Computed values

## D03 Fe$_{3}$Ga
r²SCAN results
remark: doubtful
cell volume V (16 atoms): 194.1 Å³
volume per atom: 12.13 Å³

## ScCo3B2 in P6/mmm
GGA-PBEsol results
cell volume V (6 atoms): 59.53 Å³

## BaAs$_{2}$B$_{2}$O$_{7}$ in R32, #155
PET-OMAD-S (machine-learned potential) results
conventional cell volume (hexagonal axes): 464.4 Å³
number of atoms in the cell: 36
volume per atom: 12.90 Å³

## MnSiAl in P4$_{2}$/mmc, #131
SevenNet-l3i5 (machine-learned potential) results
conventional cell volume: 89.59 Å³
number of atoms in the cell: 6
volume per atom: 14.93 Å³

## barium lanthanum tantalum oxide (Ba$_{2}$LaTaO$_{6}$) in C2/m, #12
MACE-MPA-0 (machine-learned potential) results
conventional cell volume (20 atoms): 332.2 Å³

## CsSeS$_{3}$ in P1, #1
r2SCAN+rVV10 results
conventional cell volume: 317.6 Å³
number of atoms in the cell: 10
volume per atom: 31.76 Å³

## cubic SrTaO$_{3}$
r2SCAN+SOC results
unit cell volume (5 atoms): 65.53 Å³
volume per atom: 13.11 Å³

## Cd2SSe in P4/mmm
SevenNet-0 (machine-learned potential) results
volume of the unit cell (4 atoms): 89.49 Å³

## W2FePd in Cmme
r²SCAN results
conventional cell volume (16 atoms): 237.1 Å³
volume per atom: 14.82 Å³

## NaBiS2 in R-3m
GGA-PBE results
unit cell volume (hexagonal axes): 293.0 Å³
number of atoms in the cell: 12

## rubidium iron arsenide (RbFe$_{2}$As$_{2}$) in I4/mmm, #139
r2SCAN+rVV10 results
cell volume V (Z = 2): 222.6 Å³

## L21 MnPd$_{2}$Sb
r²SCAN results
cell volume V (16 atoms): 269.0 Å³

## lead yttrium iridium oxide (PbY$_{2}$IrO$_{8}$) in Cmmm, #65
r²SCAN results
volume of the unit cell: 330.7 Å³
number of atoms in the cell: 24
volume per atom: 13.78 Å³

## intermetallic Mg$_{2}$Ga$_{2}$Sn$_{3}$ in P$\bar{1}$, #2
PET-MAD-S 1.6 (machine-learned potential) results
remark: doubtful
unit cell volume: 163.9 Å³
number of formula units Z: 1

## HfRh in Pm-3m
r²SCAN results
cell volume V (2 atoms): 34.28 Å³

## Hf$_{4}$Si$_{2}$CN in P$\bar{3}$m1, #164
revTPSS results
cell volume: 119.1 Å³
number of formula units Z: 1